Simulation summary

Task: estimate the r²SCAN result for Al(N3)3 (space group Pm-3m).
Answer: volume of the conventional unit cell (10 atoms) 239.0 Å³ and volume per atom 23.90 Å³

Task: estimate the r2SCAN+D3(BJ) result for BeCu<sub>2</sub>SiS<sub>4</sub> (space group Ama2).
Answer: unit cell volume 524.8 Å³ and number of formula units Z 4

Q: What does PET-MAD-S 1.6+D3(BJ) (machine-learned potential) give for Sc<sub>3</sub>In<sub>2</sub>GaN<sub>6</sub> (space group P3m1)?
A: The conventional cell volume (12 atoms) is 169.4 Å³.

Q: What does HSEsol give for FeNi<sub>2</sub>Ge (space group Fm-3m)?
A: The volume of the conventional unit cell is 182.5 Å³ and the number of atoms in the cell is 16.

Task: estimate the MS1 result for Sc<sub>3</sub>BiO (space group Pm-3m).
Answer: volume of the unit cell 92.15 Å³ and number of atoms in the cell 5

Q: What does r2SCAN+U give for CaSmNiFeO<sub>6</sub> (space group P-1)?
A: The cell volume is 217.2 Å³, the number of atoms in the cell is 20 and the volume per atom is 10.86 Å³.

Q: What does HISS give for K2TiN2 (space group P-3m1)?
A: The unit cell volume (Z = 1) is 92.53 Å³ and the volume per atom is 18.51 Å³.

Task: estimate the r2SCAN+U result for Ni<sub>3</sub>HfO<sub>5</sub> (space group Cmcm).
Answer: cell volume (36 atoms) 352.4 Å³ and volume per atom 9.790 Å³

Task: estimate the SevenNet-l3i5 (machine-learned potential) result for La<sub>2</sub>ZnSnO<sub>6</sub> (space group R-3).
Answer: volume of the conventional unit cell (hexagonal axes) 404.5 Å³, number of formula units Z 3 and volume per atom 13.48 Å³

Q: What does PET-OMAD-S (machine-learned potential) give for ordered Si<sub>0.5</sub>Ge<sub>0.5</sub> (space group Pmma)?
A: The unit cell volume (4 atoms) is 84.95 Å³.

Task: estimate the PBE+D3(BJ) result for W<sub>2</sub>Sn<sub>2</sub>S<sub>7</sub>Se (space group Pm).
Answer: conventional cell volume 248.2 Å³ and number of formula units Z 1

Q: What does SevenNet-0 (machine-learned potential) give for HfZr<sub>5</sub>Sn<sub>2</sub>Ge (space group Amm2)?
A: The cell volume (Z = 2) is 401.4 Å³.

Task: estimate the r²SCAN result for SrBi<sub>2</sub>NiSe<sub>5</sub> (space group Cmcm).
Answer: conventional cell volume (Z = 4) 945.7 Å³

Task: estimate the r2SCAN+rVV10 result for CsSCN (space group Pnma).
Answer: volume of the unit cell 406.9 Å³ and number of atoms in the cell 16

Q: What does LDA give for Pd<sub>5</sub>Ag (space group C2/m)?
A: The conventional cell volume is 173.0 Å³, the number of formula units Z is 2 and the volume per atom is 14.42 Å³.

Task: estimate the r²SCAN result for Zr<sub>4</sub>WC<sub>5</sub> (space group R-3m).
Answer: cell volume (hexagonal axes) 372.6 Å³ and number of atoms in the cell 30